Computed values

AMSET without the carriers' screening of phonons (r²SCAN's bands fitted to HSE06's, with spin-orbit coupling) gives AgAuSb2Te2 (Cc) (temperature: 600, bands: hse06, carriers: holes, doping: 19) a rate at which polar phonons scatter holes in the pure crystal at 600 K of 17.4 per ps and a Seebeck coefficient with 10¹⁹ holes per cm³ at 600 K by AMSET of 425 μV/K.